Simulation summary

crystal & symmetry & system & theory & remark & result \\
\hline
amorphous Ta2O5 & - & Si on O's site, mean over sites & HSE06 & this method missed its lab check; a learned potential made the glass; only 1 of 6 sites gave a value & ε_vert(-1→-2) − E_VBM 4.93 eV; unrelaxed charge transition level, energy below E_CBM, -1 → -2 in the -1 geometry -0.09 eV \\
MgMn3CrO8 & Cm, monoclinic & - & r2SCAN+U & - & electron effective mass along the b axis 1.8 m₀; effective electron mass at 22° to the ab-plane normal 2.2 m₀; electron effective mass at 2° from [10−1] 7.5 m₀ \\